Simulation summary

PBE+D3 predicts that wurtzite CuCl has a unit cell volume of 76.58 Å³ and a number of formula units Z of 2.
LDA gives AgAu2Sn (F-43m) a cell volume (Z = 4) of 287.3 Å³.
MACE-MPA-0+D3(BJ) (machine-learned potential) predicts that C$_{6}$H$_{12}$N$_{4}$O$_{8}$Si (P$\bar{1}$) (remark: doubtful: it relaxed to a cell whose proportions differ from the given one's by over 8%) has a unit cell volume (62 atoms) of 677.7 Å³.
PBE+D3(BJ) gives NbWS$_{4}$ (Pmma) a unit cell volume of 216.4 Å³ and a number of atoms in the cell of 12.
r2SCAN gives CsNaSe (P4/nmm) a cell volume (6 atoms) of 202.3 Å³.
r2SCAN gives Zr$_{5}$Al$_{2}$Si (Cmcm) a unit cell volume of 653.8 Å³ and a number of formula units Z of 4.
PBEsol predicts that In4Al3P5Bi2 (R3m) has a volume of the unit cell (hexagonal axes) of 884.2 Å³ and a number of atoms in the cell of 42.
revPBE gives pyrite-type RuS$_{2}$ (Pa$\bar{3}$) a cell volume of 182.6 Å³, a number of formula units Z of 4 and a volume per atom of 15.22 Å³.
SevenNet-0 (machine-learned potential) gives 3C-Ag a unit-cell volume (4 atoms) of 72.37 Å³.
r2SCAN gives PdAuAgIn (Pmmm) a unit cell volume of 69.75 Å³ and a number of atoms in the cell of 4.
PET-MAD-S 1.6 (machine-learned potential) predicts that Cu4Li3 (C2/m) has a cell volume (Z = 2) of 169.5 Å³.
r2SCAN+rVV10 predicts that SrCaCo$_{4}$As$_{4}$ (I422) has a unit cell volume of 322.1 Å³ and a number of formula units Z of 2.